According to r2SCAN0, trigonal P2 Pd3 S8 (P-3m1, No. 164) has a unit cell volume of 314.1 Å³ and a number of formula units Z of 1.

According to r²SCAN, CeSn3 (Pm-3m) has a unit cell volume of 106.3 Å³, a number of atoms in the cell of 4 and a volume per atom of 26.57 Å³.

According to SevenNet-0 (machine-learned potential), orthorhombic Nb2 O8 V1 W1 (Cmmm, No. 65) (remark: not the ground state) has a unit cell volume (Z = 2) of 290.9 Å³ and a volume per atom of 12.12 Å³.

According to LAK, rhombohedral As1 Nb1 (R3m, No. 160) has a unit cell volume (hexagonal axes) of 222.8 Å³ and a number of atoms in the cell of 12.

According to r²SCAN, tetragonal Cu1 Ga1 Hg2 Se4 (I-42m, No. 121) has a unit cell volume (16 atoms) of 408.4 Å³.

According to r²SCAN, orthorhombic Mg1 Pt1 Zn1 (Imma, No. 74) has a unit cell volume (Z = 4) of 192.7 Å³ and a volume per atom of 16.06 Å³.

According to r²SCAN, tetragonal Fe2 Pt1 (I41/amd, No. 141) has a unit cell volume (Z = 8) of 321.1 Å³.

At the r2SCAN+rVV10 level, In2Te3 (Cc) shows a unit cell volume (20 atoms) of 718.8 Å³.

At the SevenNet-l3i5 (machine-learned potential) level, HfTaTi2O8 (P-4m2) shows a unit cell volume (12 atoms) of 127.3 Å³ and a volume per atom of 10.61 Å³.

At the r²SCAN level, LuZnGaO4 (P2/m) shows a unit cell volume (14 atoms) of 167.0 Å³.

According to r²SCAN, In3Ga5Al2Sb10 (Pm) has a unit cell volume (20 atoms) of 615.9 Å³.

At the TM level, Mn3Cr3Fe5Si5 (R3m) (remark: doubtful) shows a unit cell volume (hexagonal axes, Z = 3) of 525.4 Å³.

At the r²SCAN level, orthorhombic Co1 O2 Sr1 (Pca21, No. 29) shows a unit cell volume (Z = 4) of 232.6 Å³.

According to HSE06, monoclinic Mo1 O9 W2 (P2, No. 3) has a unit cell volume of 342.7 Å³ and a number of atoms in the cell of 24.

At the PBEsol level, AlB2As2P (P3m1) shows a unit cell volume (12 atoms) of 186.6 Å³.

According to r²SCAN, tetragonal Al4 Mn4 Si6 Ta1 (I4/mmm, No. 139) has a unit cell volume of 373.8 Å³ and a number of atoms in the cell of 30.